r2SCAN+U predicts that Pb2Ni(PO4)2 [P21/c] has a Pb 6s orbital occupancy per atom of 1.9, a DOS-weighted average of E − E_VBM over occupied Pb 6s states of -5.08 eV, a Pb 6p orbital occupancy per atom of 0.9, a DOS-weighted average of E − E_VBM over occupied Pb 6p states of -3.56 eV, a Ni 3d orbital occupancy per atom of 8.2 and a DOS-weighted average of E − E_VBM over occupied Ni 3d states of -2.31 eV. r2SCAN meta-GGA predicts that B2 YbZn [Pm-3m] has a λ_ep of 0.15, a share of the total EPC constant due to the three lowest-frequency phonon branches of 50 %, a SC transition temperature (Tc) of 0.00 K, a T_c (anisotropic) of 0.00 K, a γ (with electron-phonon mass enhancement) of 4.6 mJ/(K² mol of formula units) and an electronic density of states N(E_F) for both spin directions of 0.84 per eV per atom.